{"formula": "ScSb0.5As0.5", "sg": "Fm-3m", "case": "random alloy", "xc": "r²SCAN+rVV10", "mean nearest neighbour distances (Sc–Sb) [Å]": 2.89, "mean nearest neighbour distances (Sc–As) [Å]": 2.78}
{"formula": "Mn0.267V0.733B", "sg": "Cmcm, No. 63", "case": "random alloy", "xc": "r2SCAN", "mean nearest neighbour distances (V–B) [Å]": 2.24, "mean nearest neighbour distances (Mn–B) [Å]": 2.23}
{"formula": "Mo0.35Pt0.65Se2", "sg": "P-3m1, No. 164", "case": "random alloy", "xc": "r²SCAN+rVV10", "mean nearest neighbour distances (Pt–Se) [Å]": 2.52, "mean nearest neighbour distances (Mo–Se) [Å]": 2.57}